DFT results

At the HSE06 + spin-orbit coupling level, holes in the valence band of In3ScSe6Y2 in C2/m shows a Seebeck coefficient at 300 K and a carrier concentration of 1e+18 cm⁻³ of 312 μV/K, a Seebeck coefficient at 300 K and a carrier concentration of 1e+19 cm⁻³ of 135 μV/K and a Seebeck coefficient at 300 K and a carrier concentration of 1e+20 cm⁻³ of 37 μV/K. At the r2SCAN meta-GGA level, Cu2F8NaYb in I422 shows an effective density of states in the valence band at 300 K of 6.2e+20 cm⁻³, an E(VB) − E(VB−1) in the spin channel of the valence-band maximum of 0.01 eV and an absolute VBM↑–VBM↓ separation of 0.14 eV. According to r2SCAN meta-GGA, Ni2PSr in R-3m has a reflectance (λ = 450 nm) of 43 %, a reflectance (λ = 550 nm) of 43 %, a reflectance (λ = 633 nm) of 51 % and a reflectance (λ = 650 nm) of 52 %. At the HSE06 + spin-orbit coupling level, Ag2ZnGeTe4 in I-4 shows an undoped Seebeck coefficient α at 600 K (scattering rate ∝ DOS) of -324 μV/K and an undoped Seebeck coefficient α at 900 K (scattering rate ∝ DOS) of -151 μV/K. At the r2SCAN + spin-orbit coupling level, N2Na2Si in Pbcn shows a r2SCAN E_g w/ SOC of 2.84 eV. At the r2SCAN + spin-orbit coupling level, electrons in Hg4Se3S in Pmn21 (remark: The undoped crystal's own electrons and holes change the coefficient by 10 μV/K or more up to 10¹⁸ per cm³ at 300 K, up to 10¹⁹ at 600 K and up to 10¹⁹ at 900 K, and the second set's often at heavier doping and lower temperature too. Those values hang on the gap, and on giving electrons and holes the same relaxation time. r2SCAN usually makes a gap too narrow. HSE06 gives these bands a gap of 0.01 eV) shows a Seebeck coefficient at 300 K and a carrier concentration of 1e+18 cm⁻³ of -89 μV/K and a Seebeck coefficient at 300 K and a carrier concentration of 1e+19 cm⁻³ of -61 μV/K. At the r2SCAN+rVV10 with HSE06 band edges level, a Pb-on-Bi substitution (Pb_{Bi}) in tetradymite-type Bi2SeTe2 (defect formation energy minimized over growth conditions) shows a formation energy with the Fermi level at midgap of 0.20 eV. According to HSE06 hybrid DFT, Cu2MnAlSe4 in I-4 has a calculated energy gap for one spin direction of 3.12 eV.